First-principles data

Crystal & Space group & Functional & States at the Fermi level [per eV per atom] \\
\hline
tetragonal BaRh$_{2}$Ga$_{2}$ & I4/mmm & DFT (r2SCAN) & 0.29 \\
cubic TaCo$_{4}$Zn & F$\bar{4}$3m & DFT (r2SCAN) & 1.04 \\
orthorhombic Y$_{7}$PdS$_{5}$ & Cmcm & DFT (r2SCAN) & 0.44 \\
trigonal MnCuSb$_{2}$ & P$\bar{3}$m1 & DFT (r2SCAN) & 0.40 \\
tetragonal NbCo$_{2}$Cu & P4/mmm & DFT (r2SCAN) & 0.15 \\
orthorhombic Ba$_{3}$Mg$_{4}$Pd$_{4}$ & Immm & DFT (r2SCAN) & 0.41 \\
orthorhombic PtCu$_{5}$Zn$_{6}$ & Immm & DFT (r2SCAN) & 0.26 \\
tetragonal HfNbIr$_{6}$ & P4/mmm & DFT (r2SCAN) & 0.45 \\
trigonal FeCo & P$\bar{3}$m1 & DFT (r2SCAN) & 0.42 \\
monoclinic Y$_{2}$W$_{4}$Zn$_{3}$C$_{3}$ & C2/c & DFT (r2SCAN) & 0.46 \\
orthorhombic Pd$_{3}$Zn$_{5}$ & Fmmm & DFT (r2SCAN) & 0.33 \\
tetragonal MgZrPd$_{2}$Ag$_{2}$In$_{2}$ & P$\bar{4}$m2 & DFT (r2SCAN) & 0.33 \\
cubic NbCoRhIn & F$\bar{4}$3m & DFT (r2SCAN) & 0.14 \\
Y2MgRh4Ga3 & P-4m2 & DFT (r2SCAN) & 0.45 \\
orthorhombic HfPd$_{3}$In$_{2}$ & Cmmm & DFT (r2SCAN) & 0.30 \\
tetragonal MgTaN$_{2}$ & I4$_{1}$/amd & DFT (r2SCAN) & 0.20 \\
monoclinic Ni$_{2}$RuRh & Cm & DFT (r2SCAN) & 1.02 \\
Zr8Ga4CN3 & P-3m1 & DFT (r2SCAN) & 0.33 \\
orthorhombic Ti$_{2}$Ir$_{5}$Ge & Pbam & DFT (r2SCAN) & 0.36 \\
orthorhombic SrIrIn$_{3}$ & Imma & DFT (r2SCAN) & 0.31 \\
orthorhombic Mg$_{14}$NiGa & Amm2 & DFT (r2SCAN) & 0.35 \\
monoclinic CoNi$_{3}$Pt & P2$_{1}$/m & DFT (r2SCAN) & 1.20 \\
orthorhombic Sc$_{2}$CoSn$_{6}$ & Cmmm & DFT (r2SCAN) & 0.43 \\
rhombohedral YPt$_{4}$ZnAl$_{2}$ & R$\bar{3}$m & DFT (r2SCAN) & 0.31 \\